First-principles data

| Compound | Space group | Case | Theory | Remark | Result |
|---|---|---|---|---|---|
| antiperovskite AuCa3N | - | under uniaxial strain of +1.2% in the [001] direction | optB88-vdW | - | lowest optical-branch frequency at the BZ center (negative for an imaginary mode) 67.65 cm^-1 |
| Ca6Se8Zr | Fm-3m | (001)-plane biaxial strain: -2.25% | PET-MAD-S 1.6 (machine-learned potential) | - | volume per atom 26 Å³/atom |
| Ba2SSe7Sr2Ti2 | P1 | - | MACE-MPA-0 (machine-learned potential) | - | polycrystalline shear wave velocity 1.600 km/s; θD from elastic constants 168.2 K |
| Sr2CdAs2 | Cmc21 | at 600 K | r2SCAN+rVV10 | - | lattice thermal conductivity 1.1 W/(m·K); lattice thermal conductivity without isotope scattering 1.1 W/(m·K); κ_lat (grain size 100 nm) 0.87 W/(m·K); thermal diffusivity α (lattice only) 0.73 mm²/s; CV per unit volume 1.44 MJ/(m³ K); heat-capacity-weighted anharmonic linewidth-to-frequency ratio in percent 4.0 |
| F6PtZn | R-3 | zinc-site vacancy (V(Zn)), in the growth regime where the defect forms most readily | r2SCAN with HSE06 band edges | further charges may be stable | ΔHf (EF = E_VBM + Eg/2) 0.87 eV |
| BiF5Sn | Cm | - | DFT-r2SCAN | - | stiffness coefficient c44 17.0 GPa; stiffness coefficient c55 9.1 GPa; stiffness coefficient c66 14.4 GPa; stiffness coefficient c15 5.2 GPa; stiffness coefficient c25 1.3 GPa; stiffness coefficient c35 8.9 GPa |
| CsKIn2Sb8 | P2 | temperature: 300 | r2SCAN+rVV10 | - | lattice thermal conductivity κL in the c direction at 300 K from the phonon BTE with the r2SCAN functional 0.27 W/(m·K) |
| CoNi2P2S2Zn2 | Pmm2 | - | r2SCAN+rVV10 | - | maximum on-site magnetic moment 1.56 μ_B; magnetisation μ0M 0.00 T; unsigned degree of spin polarisation at EF 0.00 %; energy change from FM to the most stable non-FM ordering -25 meV per magnetic atom |
| GaPd4Sn2 | P1 | - | DFT-r2SCAN | - | volume per atom 17 Å³/atom |
| Ni3Pt | Cmcm | - | DFT-r2SCAN | - | magnitude of the Ni spin magnetic moment with spin-orbit coupling 0.87 μ_B; magnitude of the Pt spin magnetic moment with spin-orbit coupling 0.41 μ_B; total spin magnetization with SOC 2.81 μB per formula unit |
| Zn6Te5S | Cm | +2% biaxial strain in the (001) plane | rVV10 | - | lowest optical-branch frequency at the BZ center (negative for an imaginary mode) 28.74 cm^-1 |
| In2GaAlAs4 | I-4 | - | HISS+SOC | - | calculated band gap Eg 1.5 eV |
| Ga5Ir2Sr | Immm | - | DFT-r2SCAN | - | stiffness coefficient c11 92.7 GPa; stiffness coefficient c12 59.7 GPa; stiffness coefficient c13 40.9 GPa; stiffness coefficient c22 122 GPa; stiffness coefficient c23 58.3 GPa; stiffness coefficient c33 132 GPa |
| SbZr2 | I4/mmm | - | DFT-r2SCAN | - | electron-phonon resistivity at 300 K 37 μΩ-cm |
| Mo5Ti2V | I4/mmm | - | DFT-r2SCAN | - | Re εr at 633 nm wavelength -3.4; Im(ε) at 633 nm 28 |
| RbLa(SeO3)2 | C2/c | - | r2SCAN+rVV10 | - | calculated minimum direct energy gap 4.43 eV |
| Al5Fe | I4/mcm | - | r2SCAN, with independent particles | - | extinction coefficient κ of the film at a wavelength of 193 nm 2.54; n (film, λ = 193 nm) 0.74 |
| PtV2 | Fmmm | - | DFT-r2SCAN | - | lightness (L*) 82; color coordinate a* 0.00; colour coordinate b* 0.00; C*ab 0.00 |
| AlInZn | P4/nmm | - | DFT-HSE06 | - | formation energy per atom 0.1 eV per atom |
| O7RhSbY2 | Imma | evaluated at temperature T = 600 K | DFT-r2SCAN | - | 50% thermal conductivity accumulation frequency 60 cm^-1; 90% thermal conductivity accumulation frequency 199 cm^-1 |
| CuLa4O7 | C2/m | - | DFT-r2SCAN | - | mass-specific heat capacity at 300 K 0.357 J/(g K) |
| Ba3SrNb2O9 | P-3m1 | Zr substituting for Nb, 1 in 4 | DFT (LDA) | doubtful: it includes the strain energy of another functional's geometry | substitutional energy 1.1 eV |
| C22H28MnN4O6 | P-1 | - | r2SCAN+rVV10 | - | calculated minimum direct energy gap 2.13 eV |
| ordered Mg0.5Zn0.5S | P3m1 | (1,1) superlattice | BLYP+U | - | θD from elastic constants 352.9 K |